When PrCo₃Si₂ (space group Imma) is calculated with DFT-PBE, the unit-cell volume is 341.5 Å³ and the number of formula units Z is 4.
When Ir₃ZnN (space group Pm3̄m) is calculated with DFT-PBE, the unit-cell volume (5 atoms) is 67.48 Å³ and the volume per atom is 13.50 Å³.
We ran optB88-vdW on ScHfRhZn (space group P4mm) and found that its volume of the unit cell is 70.85 Å³ and its number of formula units Z is 1.
When LuScAsP (space group I4̄m2) is calculated with DFT-PBE, the conventional cell volume (16 atoms) is 336.3 Å³.